Simulation summary

* orthorhombic Ba₂YGaTe₅ in Cmc2₁, orthorhombic, Fe_Ga: r2SCAN+rVV10 with HSE06 band edges ZPL energy for hole capture by the -1 charge state 0.83 eV, relaxation energy for hole capture in charge state -1 0.22 eV, ⟨ħω⟩ (h⁺ capture, initial q = -1) 16 meV, lower bound on the electron–phonon coupling strength (Huang–Rhys S) for hole capture at defect charge -1 14.0, classical hole capture barrier (q = -1) 0.42 eV, PL band maximum ħω_max for radiative capture of a VBM hole in charge state -1 0.61 eV
* weberite-type Ag₂NiCrF₇: r2SCAN+U bulk modulus 88 GPa
* orthorhombic Pb₃TiO₅ in Pmmn, orthorhombic: r²SCAN bulk modulus 41 GPa
* tetragonal Ti₂TaCo in P4/mmm, tetragonal: r2SCAN with spin–orbit coupling net spin magnetization 0.15 T
* V9Mo2 in C2/m: r²SCAN E_f -0.06 eV per atom
* monoclinic LaLuCl₂Br₄ in C2, monoclinic: optB88-vdW hole effective mass (harmonic mean over directions) 1.481 m₀
* hexagonal PaGa₃ in P6₃/mmc, hexagonal, (202̄1) surface plane: r²SCAN vacuum work function 4.07 eV
* rhombohedral Mn₄Co₃ in R3̄, rhombohedral, (101̄1) surface plane, top layer half a layer of Mn, then Mn and Co: r²SCAN vacuum work function 4.00 eV
* monoclinic C₄H₂Cl₂N₂ in P2₁/c, monoclinic: r2SCAN+rVV10 elastic constant C46 3.5 GPa
* rhombohedral La₃YO₆ in R3̄, rhombohedral, N_O, site 18f at 0.03 0.21 0.41: r2SCAN with HSE06 band edges emission FWHM at 300 K for electron capture in charge state 0 0.60 eV
* orthorhombic Ag₂HgSiTe₄ in Pmn2₁, orthorhombic: HSE theoretical smallest direct band-gap energy E_g,dir 0.75 eV
* orthorhombic ordered AlP₀.₈As₀.₂ in Imm2, orthorhombic: GGA-PBEsol (remark: doubtful) mean electronic dielectric constant ε_∞ 8.573, zero-frequency electronic refractive index (directional average) 2.928
* monoclinic La₃Ni₂Ag₄ in C2/m, monoclinic: r²SCAN mean Bader charge on lanthanum atoms 1.42 e, mean Bader charge on nickel atoms -0.76 e, mean Bader charge on silver atoms -0.69 e
* trigonal KAgAl₂Br₈ in P3̄, trigonal: r2SCAN+rVV10 m_h* (ab plane) 3.6 m₀, m_h* along c 5.8 m₀
* tetragonal CaAl in I4/mmm, tetragonal: r²SCAN free-carrier plasma frequency 3.51 eV, √⟨v_F²⟩ 4.81 ×10⁵ m/s, λ × ρ_0 20.1 ×10⁻¹⁶ Ω m², smallest intraband plasma frequency 3.03 eV, highest plasma frequency ω_p in any direction 4.30 eV, product of resistivity and electron mean free path along the most favourable axis 13.7 ×10⁻¹⁶ Ω m²
* ScRhPd2 in P4/mmm: r²SCAN principal EFG component V_zz at the Pd site -6.36 ×10²¹ V/m², asymmetry parameter of the electric field gradient at Pd 0.48, magnitude of e²qQ/h at the Pd site 102 MHz, frequency of the uppermost Pd NQR line 29.2 MHz